According to r2SCAN+rVV10 with HSE06 band edges, an As vacancy defect in tetragonal AgAl$_{3}$As$_{2}$Te$_{2}$ (space group P$\bar{4}$m2) (in the growth that favours it most) (remark: further charges may be stable) has an E$_{form}$ (E$_{F}$ at midgap) of 3.14 eV.
According to r2SCAN with HSE06 band edges, La on Ca's site in Ca2(Se2O5)(SeO3) (space group P-1) (site 2i at 0.26 0.54 0.65, in the growth that favours it most) has an E$_{form}$ (E$_{F}$ at midgap) of 0.69 eV.
According to r2SCAN with HSE06 band edges, a S antisite on the Zn site in α-ZnAl$_{2}$S$_{4}$ (in the growth that favours it most) has an E$_{form}$ (E$_{F}$ at midgap) of 1.88 eV.
At the r2SCAN with HSE06 band edges level, interstitial O in monoclinic Sm(IO$_{3}$)$_{3}$ (space group P2$_{1}$/c) (in equilibrium with the phases into which the crystal would decompose) (remark: further charges may be stable) shows an E$_{form}$ (E$_{F}$ at midgap) of 1.68 eV.
According to r2SCAN+rVV10 with HSE06 band edges, interstitial Se in tetragonal AgCu$_{2}$TaSe$_{4}$ (space group P$\bar{4}$2m) (in the growth that favours it most) has an E$_{form}$ (E$_{F}$ at midgap) of 1.50 eV.
According to r2SCAN with HSE06 band edges, a Mg vacancy defect in orthorhombic Mg$_{2}$ZnSe$_{2}$S (space group Cmc2$_{1}$) (in the growth that favours it most) has an E$_{form}$ (E$_{F}$ at midgap) of 1.57 eV.
At the r2SCAN with HSE06 band edges level, O substituting for As in CuAu-ordered Ga$_{2}$AsP (space group P$\bar{4}$m2) (in the growth that favours it most) shows an E$_{form}$ (E$_{F}$ at midgap) of 2.21 eV.
According to r2SCAN+rVV10 with HSE06 band edges, interstitial Sb in stibnite Sb$_{2}$S$_{3}$ (space group Pnma) (in the growth that favours it most) has an E$_{form}$ (E$_{F}$ at midgap) of 1.58 eV.
According to r2SCAN with HSE06 band edges, a F antisite on the O site in monoclinic ErMoO$_{4}$F (space group P2$_{1}$/c) (site 4e at 0.31 0.22 0.29, in the growth that favours it most) (remark: further charges may be stable) has an E$_{form}$ (E$_{F}$ at midgap) of 0.45 eV.
According to r2SCAN with HSE06 band edges, a Mg vacancy defect in monoclinic Bi$_{2}$MgO$_{4}$ (space group C2/m) (in the growth that favours it most) has an E$_{form}$ (E$_{F}$ at midgap) of 1.12 eV.
According to r2SCAN with HSE06 band edges, Cl substituting for O in triclinic Ba$_{2}$P$_{2}$TeO$_{9}$ (space group P$\bar{1}$) (site 2i at 0.04 0.71 0.35, in the growth that favours it most) (remark: further charges may be stable) has an E$_{form}$ (E$_{F}$ at midgap) of 2.03 eV.
At the r2SCAN with HSE06 band edges level, P substituting for Si in orthorhombic Cu$_{2}$MgSiSe$_{2}$S$_{2}$ (space group Fmm2) (in the growth that favours it most) shows an E$_{form}$ (E$_{F}$ at midgap) of 1.84 eV.
At the r2SCAN with HSE06 band edges level, Sb on S's site in Cu3SbS4 (space group Pmn21) (site 2a at 0 0.18 0.64, in the growth that favours it most) (remark: further charges may be stable) shows an E$_{form}$ (E$_{F}$ at midgap) of 2.07 eV.
According to r2SCAN with HSE06 band edges, an O vacancy defect in rhombohedral Rb$_{2}$BaCr$_{2}$O$_{8}$ (space group R$\bar{3}$m) (site 6c at 0 0 0.33, in the growth that favours it most) (remark: further charges may be stable) has an E$_{form}$ (E$_{F}$ at midgap) of -0.16 eV.
According to r2SCAN with HSE06 band edges, V on Si's site in pseudocubic Si3P4 (space group P-43m) (in the growth that favours it most) has an E$_{form}$ (E$_{F}$ at midgap) of 1.75 eV.
At the r2SCAN with HSE06 band edges level, an As antisite on the S site in rhombohedral ZnAlAsS (space group R3m) (in the growth that favours it most) (remark: further charges may be stable) shows an E$_{form}$ (E$_{F}$ at midgap) of 0.01 eV.
According to r2SCAN+rVV10 with HSE06 band edges, N substituting for Se in tetragonal AgAlSiSe$_{4}$ (space group I$\bar{4}$) (in the growth that favours it most) (remark: further charges may be stable) has an E$_{form}$ (E$_{F}$ at midgap) of 1.74 eV.
At the r2SCAN with HSE06 band edges level, interstitial O in collinsite (Ca$_{2}$Mg(PO$_{4}$)$_{2}$·2H$_{2}$O) (in the growth that favours it most) shows an E$_{form}$ (E$_{F}$ at midgap) of 2.34 eV.
According to r2SCAN with HSE06 band edges, La substituting for Ca in scheelite-type CaMoO$_{4}$ (space group I4$_{1}$/a) (in the growth that favours it most) (remark: further charges may be stable) has an E$_{form}$ (E$_{F}$ at midgap) of -1.31 eV.
At the r2SCAN with HSE06 band edges level, Sn substituting for In in cubic PtIn$_{6}$Ge$_{2}$O$_{9}$ (space group Fm$\bar{3}$m) (in the growth that favours it most) (remark: further charges may be stable) shows an E$_{form}$ (E$_{F}$ at midgap) of -0.11 eV.
At the r2SCAN with HSE06 band edges level, F on Te's site in La2O2Te (space group I4/mmm) (in the growth that favours it most) shows an E$_{form}$ (E$_{F}$ at midgap) of 0.15 eV.
According to r2SCAN+rVV10 with HSE06 band edges, an Al vacancy defect in monoclinic Cs$_{3}$Al$_{2}$Sb$_{3}$ (space group P2$_{1}$/m) (in the growth that favours it most) (remark: further charges may be stable) has an E$_{form}$ (E$_{F}$ at midgap) of 1.29 eV.
At the r2SCAN with HSE06 band edges level, N substituting for S in trigonal Zn$_{2}$SeS (space group P3m1) (in the growth that favours it most) shows an E$_{form}$ (E$_{F}$ at midgap) of 1.54 eV.
At the r2SCAN with HSE06 band edges level, Si substituting for Ga in orthorhombic Ga$_{2}$AlN$_{3}$ (space group Imm2) (in the growth that favours it most) shows an E$_{form}$ (E$_{F}$ at midgap) of -0.52 eV.
At the r2SCAN+rVV10 with HSE06 band edges level, H at an interstitial site in tetragonal CdMoTeO$_{6}$ (space group P$\bar{4}$2$_{1}$m) (in the growth that favours it most) shows an E$_{form}$ (E$_{F}$ at midgap) of 0.10 eV.
At the r2SCAN with HSE06 band edges level, Ta substituting for Ti in monoclinic Ba$_{2}$TiO$_{4}$ (in the growth that favours it most) (remark: further charges may be stable) shows an E$_{form}$ (E$_{F}$ at midgap) of -0.77 eV.
At the r2SCAN with HSE06 band edges level, Cl substituting for O in orthorhombic Y$_{2}$Mo$_{3}$O$_{12}$ (space group Pba2) (site 4c at 0.18 0.37 0.64, in the growth that favours it most) shows an E$_{form}$ (E$_{F}$ at midgap) of 0.49 eV.
According to r2SCAN with HSE06 band edges, a Zr antisite on the Zn site in rhombohedral Bi$_{2}$ZnZrO$_{6}$ (space group R3) (in the growth that favours it most) (remark: further charges may be stable) has an E$_{form}$ (E$_{F}$ at midgap) of -0.48 eV.
At the r2SCAN with HSE06 band edges level, interstitial Li in triclinic Li$_{8}$Ta$_{2}$O$_{9}$ (space group P$\bar{1}$) (in the growth that favours it most) (remark: further charges may be stable) shows an E$_{form}$ (E$_{F}$ at midgap) of -0.23 eV.
At the r2SCAN with HSE06 band edges level, Mg on Na's site in Na2Ca3Si6O16 (space group P-1) (site 2i at 0.1 0.37 0.02, in the growth that favours it most) (remark: further charges may be stable) shows an E$_{form}$ (E$_{F}$ at midgap) of -0.50 eV.
At the r2SCAN with HSE06 band edges level, C substituting for O in cubic MgO$_{2}$ (space group Pa$\bar{3}$) (in equilibrium with the phases into which the crystal would decompose) shows an E$_{form}$ (E$_{F}$ at midgap) of 3.95 eV.
According to r2SCAN with HSE06 band edges, Cl substituting for F in trigonal Cs$_{2}$HfF$_{6}$ (space group P$\bar{3}$m1) (in the growth that favours it most) (remark: further charges may be stable) has an E$_{form}$ (E$_{F}$ at midgap) of 0.55 eV.